orthorhombic CaPd2Au10 (Fmmm, orthorhombic) was studied in r2SCAN, where its Ca 3d contribution to N(EF) in states per eV per Ca atom equals 0.15, its Pd 4d contribution to N(EF) in states per eV per Pd atom equals 0.32 and its Au 5d contribution to N(EF) in states per eV per Au atom equals 0.085.

orthorhombic Hf3FeN (Cmcm, orthorhombic) was studied in r2SCAN, where its Hf 5d contribution to N(EF) in states per eV per Hf atom equals 0.57, its Fe 3d contribution to N(EF) in states per eV per Fe atom equals 0.65 and its N 2p contribution to N(EF) in states per eV per N atom equals 0.053.

Within r2SCAN+rVV10, monoclinic InSn2GeTe4 (P2/m, monoclinic) is found to have an In 5s contribution to N(EF) in states per eV per In atom of 0.63, an In 5p contribution to N(EF) in states per eV per In atom of 0.087, a Sn 5s contribution to N(EF) in states per eV per Sn atom of 0.071, a Sn 5p contribution to N(EF) in states per eV per Sn atom of 0.28, a Ge 4s contribution to N(EF) in states per eV per Ge atom of 0.029 and a Ge 4p contribution to N(EF) in states per eV per Ge atom of 0.24.

Within r2SCAN, monoclinic Cu5Au5In2 (C2/m, monoclinic) is found to have a Cu 3d contribution to N(EF) in states per eV per Cu atom of 0.10, an Au 5d contribution to N(EF) in states per eV per Au atom of 0.079, an In 5s contribution to N(EF) in states per eV per In atom of 0.10 and an In 5p contribution to N(EF) in states per eV per In atom of 0.42.

Ra5GeBr5 (C2/m) was studied in r2SCAN+rVV10, where its Ra 6d contribution to N(EF) in states per eV per Ra atom equals 0.62, its Ge 4s contribution to N(EF) in states per eV per Ge atom equals 0.019, its Ge 4p contribution to N(EF) in states per eV per Ge atom equals 0.072 and its Br 4p contribution to N(EF) in states per eV per Br atom equals 0.021.

Within r2SCAN, monoclinic Co2Ni5Pt2 (C2/m, monoclinic) is found to have a Co 3d contribution to N(EF) in states per eV per Co atom of 1.09, a Ni 3d contribution to N(EF) in states per eV per Ni atom of 0.96 and a Pt 5d contribution to N(EF) in states per eV per Pt atom of 0.38.

orthorhombic Ca2Zn5In (Cmcm, orthorhombic) was studied in r2SCAN, where its Ca 3d contribution to N(EF) in states per eV per Ca atom equals 0.65, its Zn 3d contribution to N(EF) in states per eV per Zn atom equals 0.008, its In 5s contribution to N(EF) in states per eV per In atom equals 0.029 and its In 5p contribution to N(EF) in states per eV per In atom equals 0.72.

InZr3Te6 (P21/m) was studied in r2SCAN+rVV10, where its In 5s contribution to N(EF) in states per eV per In atom equals 0.019, its In 5p contribution to N(EF) in states per eV per In atom equals 0.072, its Zr 4d contribution to N(EF) in states per eV per Zr atom equals 0.65, its Te 5s contribution to N(EF) in states per eV per Te atom equals 0.004 and its Te 5p contribution to N(EF) in states per eV per Te atom equals 0.092.

hexagonal Mg3Ag3Sn (P6_3/m, hexagonal) was studied in r2SCAN, where its Ag 4d contribution to N(EF) in states per eV per Ag atom equals 0.031, its Sn 5s contribution to N(EF) in states per eV per Sn atom equals 0.061 and its Sn 5p contribution to N(EF) in states per eV per Sn atom equals 0.35.

orthorhombic Ca4GaSnN2 (Amm2, orthorhombic) was studied in r2SCAN, where its Ca 3d contribution to N(EF) in states per eV per Ca atom equals 0.080, its Ga 4s contribution to N(EF) in states per eV per Ga atom equals 0.064, its Ga 4p contribution to N(EF) in states per eV per Ga atom equals 0.37, its Sn 5s contribution to N(EF) in states per eV per Sn atom equals 0.027, its Sn 5p contribution to N(EF) in states per eV per Sn atom equals 0.51 and its N 2p contribution to N(EF) in states per eV per N atom equals 0.12.

Cu2Cr3HfSe8 (R-3m) was studied in r2SCAN, where its Cu 3d contribution to N(EF) in states per eV per Cu atom equals 0.40, its Cr 3d contribution to N(EF) in states per eV per Cr atom equals 0.19, its Hf 5d contribution to N(EF) in states per eV per Hf atom equals 0.098 and its Se 4p contribution to N(EF) in states per eV per Se atom equals 0.34.

Sr4Ti3NbO12 (Im-3m) was studied in r2SCAN+U, where its Sr 4d contribution to N(EF) in states per eV per Sr atom equals 0.027, its Ti 3d contribution to N(EF) in states per eV per Ti atom equals 0.93, its Nb 4d contribution to N(EF) in states per eV per Nb atom equals 0.96 and its O 2p contribution to N(EF) in states per eV per O atom equals 0.021.